SrBi<sub>2</sub>O<sub>4</sub> (C2/m), bismuth-site tin, site 4i at 0.42 0 0.73 / hybrid DFT (HSE06) / E(+/-) - E<sub>VBM</sub> 2.10 eV / E<sub>CBM</sub> - E(+/-) 1.68 eV